Computed values

compound; symmetry; functional; result
elpasolite-type NaK2GaF6; Fm-3m; DFT-LDA; "unit-cell volume 521.0 Å³; number of atoms in the cell 40; volume per atom 13.02 Å³"
Cd1 Hg1 Se3 Zn1; Cc, No. 9; PET-OMat-S (machine-learned potential); unit-cell volume (Z = 4) 669.7 Å³
Au1 Ge4 Pd2; R-3m, No. 166; r2SCAN meta-GGA; unit-cell volume (hexagonal axes, 21 atoms) 381.6 Å³
Br2 Hg1 I2 Ti2; C2/m, No. 12; DFT-LDA; unit-cell volume (Z = 2) 376.8 Å³
Te4 V3; R-3, No. 148; HISS; unit-cell volume (hexagonal axes, 42 atoms) 1049 Å³
isokite (CaMg(PO4)F); -; r2SCAN meta-GGA; "unit-cell volume 363.8 Å³; number of formula units Z 4; volume per atom 11.37 Å³"
Ge2 H6 K1 Rb1; Pm, No. 6; PET-OMat-S (machine-learned potential); "unit-cell volume 187.2 Å³; number of formula units Z 1"
Y2Zn3Al; Cm; HSE06 hybrid DFT; "unit-cell volume (Z = 2) 246.0 Å³; volume per atom 20.50 Å³"